Computed values

With r2SCAN, we obtain for CaYO2 (space group P4/mmm) a unit cell volume (Z = 3) of 165.0 Å³ and a volume per atom of 13.75 Å³.
With PBEsol, we obtain for corundum-type gallia a unit cell volume (hexagonal axes, 30 atoms) of 291.0 Å³.
With PET-MAD-S 1.6 (machine-learned potential), we obtain for CaMg2P2 (space group P-3m1) a unit cell volume of 107.6 Å³ and a number of formula units Z of 1.
With r2SCAN+rVV10, we obtain for LiYZn2S4 (space group P-3m1) a unit cell volume of 160.4 Å³ and a number of formula units Z of 1.